Simulation summary

compound  theory  result
Pm-3m Fe4N(100) on P4/nmm LaCuOS(001)  r2SCAN+rVV10  shortest distance across the interface 2.34 angstrom; interface dipole Δ 1.19 eV
ε-GaSe(0001) with a cubic SrPd2(111) overlayer  r2SCAN+rVV10  shortest distance across the interface 2.44 angstrom; interface dipole Δ -0.99 eV
rock-salt MgO(100) with a cubic CoGa(110) overlayer  r2SCAN+rVV10  shortest distance across the interface 2.40 angstrom; interface dipole Δ 1.58 eV
tetragonal ZrO2(100) with a cubic CoGa(111) overlayer  r2SCAN+rVV10  shortest distance across the interface 1.92 angstrom; interface dipole Δ 1.22 eV
tetragonal K2HgO2(001) with a pyrochlore La2Sn2O7(100) overlayer  r2SCAN+rVV10  shortest distance across the interface 2.06 angstrom
X1-La2SiO5(100) with a bcc Ra(100) overlayer  r2SCAN+rVV10  shortest distance across the interface 2.88 angstrom; interface dipole Δ 1.23 eV
tetragonal SrO2(001) with a cubic In2O3(100) overlayer  r2SCAN+rVV10  shortest distance across the interface 2.17 angstrom
rhombohedral CsGeI3(11-20) with a cubic C(110) overlayer  r2SCAN+rVV10  shortest distance across the interface 2.04 angstrom
rhombohedral LaAlO3(01-12) with a L12 Ni3Si(100) overlayer  r2SCAN+rVV10  shortest distance across the interface 1.95 angstrom
trigonal La2O2S(0001) with a MAX-phase Ti2GaN(0001) overlayer  r2SCAN+rVV10  shortest distance across the interface 2.01 angstrom; interface dipole Δ 2.81 eV
tetragonal CdZnTe2(100) [zincblende (110)] with a B2 ErMg(110) overlayer  r2SCAN+rVV10  shortest distance across the interface 2.74 angstrom; interface dipole Δ -0.26 eV
trigonal BaZnO2(10-10) with a TiSi2(001) [Cmcm] overlayer  r2SCAN+rVV10  shortest distance across the interface 1.76 angstrom; interface dipole Δ 0.593 eV
Pm-3m MgPd(100) on P4/nmm Ba2OTe(001), fit 2  r2SCAN+rVV10  shortest distance across the interface 2.73 angstrom; interface dipole Δ 2.26 eV
cubic SrTiO3(100) with a rhombohedral LaCuO3(01-12) overlayer, coincidence cell 3  r2SCAN+rVV10  shortest distance across the interface 1.89 angstrom; interface dipole Δ -1.66 eV
Fm-3m Cu(100) on Fm-3m ScN(100)  r2SCAN+rVV10  shortest distance across the interface 2.05 angstrom; interface dipole Δ 1.31 eV
P6/mmm LaGa2(10-12) on C2/m Ga2O3(100)  r2SCAN+rVV10  shortest distance across the interface 2.41 angstrom; interface dipole Δ -1.35 eV
tetragonal BiOF(001) with a tetragonal Si3Ge(110) [diamond structure (100)] overlayer  r2SCAN+rVV10  shortest distance across the interface 1.68 angstrom; interface dipole Δ -0.09 eV
orthorhombic Sr2SnS4(010) with a fcc Ag(110) overlayer  r2SCAN+rVV10  shortest distance across the interface 2.53 angstrom; interface dipole Δ 1.03 eV
orthorhombic NaAlF4(010) with a tetragonal Ni2B(211) overlayer  r2SCAN+rVV10  shortest distance across the interface 2.40 angstrom; interface dipole Δ 1.12 eV
rhombohedral InSe(0001) with a CsCl-type TmTl(111) overlayer  r2SCAN+rVV10  shortest distance across the interface 2.69 angstrom; interface dipole Δ -2.04 eV
hexagonal ZnO(11-20) with a rhombohedral Al6Ge5(10-11) overlayer  r2SCAN+rVV10  shortest distance across the interface 1.77 angstrom; interface dipole Δ -0.102 eV
cubic Cu3NbS4(110) with a tetragonal InGaP2(112) [zincblende (110)] overlayer  r2SCAN+rVV10  shortest distance across the interface 2.19 angstrom
Pm-3m TiIr3(100) on P63/mmc GaSe(0001)  r2SCAN+rVV10  shortest distance across the interface 2.40 angstrom; interface dipole Δ 0.803 eV
Pn-3m SiC2N4(111) on R-3m B6O(0001)  r2SCAN+rVV10  shortest distance across the interface 1.42 angstrom